Formula & Symmetry & Functional & Result \\
\hline
LiCa2Ni2 & R-3m & r²SCAN & conventional cell volume (hexagonal axes) 377.7 Å³; number of formula units Z 3; volume per atom 25.18 Å³ \\
CaBi$_2$SO$_3$ & Cm & SevenNet-0 (machine-learned potential) & conventional cell volume 299.1 Å³; number of atoms in the cell 14 \\
BaThAu4 & P6/mmm & r²SCAN+rVV10 & conventional cell volume 153.4 Å³; number of formula units Z 1 \\
InGaSb2N4 & Pm & GGA-PBEsol & conventional cell volume 130.9 Å³; number of formula units Z 1 \\
alpha-BeH2 & Ibam & MS2 & conventional cell volume 275.8 Å³; number of formula units Z 12; volume per atom 7.660 Å³ \\
TiAlAs$_2$ & P-4m2 & SevenNet-l3i5 (machine-learned potential) & conventional cell volume 97.30 Å³; number of formula units Z 1 \\
YH$_2$IO$_6$ & P2$_1$/c & r²SCAN+rVV10 & conventional cell volume 227.6 Å³; number of atoms in the cell 20 \\
Li$_5$Sn & P6/mmm & GGA-PBE & conventional cell volume (6 atoms) 108.8 Å³ \\